Simulation summary

Formula & Symmetry & Case & Functional & Total magnetic moment per atom [Bohr magnetons per atom] \\
\hline
Co$_3$YGeB & P6/mmm & - & r2SCAN meta-GGA & 0.00 \\
Sn$_2$ZnSb$_2$ & C2 & - & HSE06+D3 & 0.00 \\
Mo$_4$InSe$_8$ & F$\bar{4}$3m & - & r2SCAN meta-GGA & 0.08 \\
Ir$_3$Fe & Pm$\bar{3}$m & +0.8% uniaxial strain along [001] & r2SCAN meta-GGA & 0.00 \\
V4As3 & C2/m & - & r2SCAN meta-GGA & 0.00 \\
FeSn2 & Fm-3m & - & r2SCAN meta-GGA & 0.00 \\
KCr3MnH12 & P1 & - & r2SCAN meta-GGA & 0.00 \\
CrNi6Al & P4/mmm & on the lattice of CrNi6Sn & AM05 & 0.18 \\